Task: estimate the HSE06 + SOC result for free holes in orthorhombic lead(II) oxide (#62).
Answer: (PF/τ)_max (300 K) 9.3 ×10¹⁰ W/(m K² s), (PF/τ)_max (600 K) 32 ×10¹⁰ W/(m K² s) and (PF/τ)_max (900 K) 53 ×10¹⁰ W/(m K² s)

Task: estimate the r²SCAN + SOC result for free holes in monoclinic CdSnAsP (#9) (remark: The undoped crystal's own electrons and holes change the coefficient by 10 μV/K or more up to 10¹⁸ per cm³ at 600 K and up to 10¹⁹ at 900 K, and the second set's often at heavier doping and lower temperature too. Those values, of which some even have their sign reversed, hang on the gap, and on giving electrons and holes the same relaxation time. r2SCAN usually makes a gap too narrow. HSE06 gives these bands a gap of 0.74 eV).
Answer: maximum S²σ/τ at 300 K for abs(S) ≥ 100 μV/K 8.0 ×10¹⁰ W/(m K² s) and maximum S²σ/τ at 600 K for abs(S) ≥ 100 μV/K 33 ×10¹⁰ W/(m K² s)

Q: What does r²SCAN + SOC give for electrons in Bi7Ta3O18 (C2/m)?
A: The (PF/τ)_max (300 K) is 6.5 ×10¹⁰ W/(m K² s), the (PF/τ)_max (600 K) is 7.1 ×10¹⁰ W/(m K² s) and the (PF/τ)_max (900 K) is 7.1 ×10¹⁰ W/(m K² s).

Q: What does r²SCAN + SOC give for electrons in LaAgSeS (R-3m)?
A: The (PF/τ)_max (300 K) is 3.2 ×10¹⁰ W/(m K² s), the (PF/τ)_max (600 K) is 11 ×10¹⁰ W/(m K² s) and the (PF/τ)_max (900 K) is 23 ×10¹⁰ W/(m K² s).

Q: What does r²SCAN + SOC give for electrons in CsTcO4 (Pnma) (remark: The electrons are so heavy that they may hop rather than move in bands, which the calculation assumes)?
A: The (PF/τ)_max (300 K) is 6.9 ×10¹⁰ W/(m K² s), the (PF/τ)_max (600 K) is 8.7 ×10¹⁰ W/(m K² s) and the (PF/τ)_max (900 K) is 7.5 ×10¹⁰ W/(m K² s).

Q: What does r²SCAN + SOC give for conduction electrons in β-potassium silanide?
A: The (PF/τ)_max (300 K) is 14 ×10¹⁰ W/(m K² s), the (PF/τ)_max (600 K) is 35 ×10¹⁰ W/(m K² s) and the (PF/τ)_max (900 K) is 55 ×10¹⁰ W/(m K² s).

Task: estimate the HSE06 + SOC result for free holes in monoclinic ordered Mg0.25Zn0.75F2 (#8).
Answer: (PF/τ)_max (300 K) 9.8 ×10¹⁰ W/(m K² s), (PF/τ)_max (600 K) 17 ×10¹⁰ W/(m K² s) and (PF/τ)_max (900 K) 21 ×10¹⁰ W/(m K² s)

Task: estimate the HSE06 + SOC result for conduction electrons in tetragonal silver tetrafluoroaurate (#140).
Answer: (PF/τ)_max (300 K) 13 ×10¹⁰ W/(m K² s), (PF/τ)_max (600 K) 26 ×10¹⁰ W/(m K² s) and (PF/τ)_max (900 K) 30 ×10¹⁰ W/(m K² s)

Task: estimate the HSE06 + SOC result for free holes in tetragonal ruthenium sesquisilicide.
Answer: maximum S²σ/τ at 300 K for abs(S) ≥ 100 μV/K 3.0 ×10¹⁰ W/(m K² s) and maximum S²σ/τ at 900 K for abs(S) ≥ 100 μV/K 22 ×10¹⁰ W/(m K² s)

Task: estimate the HSE06 + SOC result for free holes in 3R-tungsten disulfide (#160).
Answer: (PF/τ)_max (300 K) 5.2 ×10¹⁰ W/(m K² s), (PF/τ)_max (600 K) 16 ×10¹⁰ W/(m K² s) and (PF/τ)_max (900 K) 29 ×10¹⁰ W/(m K² s)

Task: estimate the HSE06 + SOC result for electrons in Li2BeSiO4 (C2221).
Answer: (PF/τ)_max (300 K) 3.1 ×10¹⁰ W/(m K² s), (PF/τ)_max (600 K) 8.7 ×10¹⁰ W/(m K² s) and (PF/τ)_max (900 K) 16 ×10¹⁰ W/(m K² s)

Q: What does r²SCAN + SOC give for electrons in Ba2SiSe4 (P21/m)?
A: The (PF/τ)_max (300 K) is 9.1 ×10¹⁰ W/(m K² s), the (PF/τ)_max (600 K) is 21 ×10¹⁰ W/(m K² s) and the (PF/τ)_max (900 K) is 33 ×10¹⁰ W/(m K² s).

Q: What does r²SCAN + SOC give for free holes in orthorhombic Sr2PN3 (#64)?
A: The maximum S²σ/τ at 300 K for abs(S) ≥ 100 μV/K is 9.9 ×10¹⁰ W/(m K² s).

Task: estimate the HSE06 + SOC result for electrons in RbCuPdSe5 (P21/m).
Answer: (PF/τ)_max (300 K) 5.2 ×10¹⁰ W/(m K² s), (PF/τ)_max (600 K) 12 ×10¹⁰ W/(m K² s) and (PF/τ)_max (900 K) 20 ×10¹⁰ W/(m K² s)

Task: estimate the r²SCAN + SOC result for conduction electrons in monoclinic Cu2CdSiTeS3 (#8).
Answer: (PF/τ)_max (300 K) 2.8 ×10¹⁰ W/(m K² s), (PF/τ)_max (600 K) 11 ×10¹⁰ W/(m K² s) and (PF/τ)_max (900 K) 23 ×10¹⁰ W/(m K² s)

Task: estimate the r²SCAN + SOC result for free holes in tetragonal Sr2TeF2 (#139).
Answer: (PF/τ)_max (300 K) 48 ×10¹⁰ W/(m K² s), (PF/τ)_max (600 K) 95 ×10¹⁰ W/(m K² s) and (PF/τ)_max (900 K) 120 ×10¹⁰ W/(m K² s)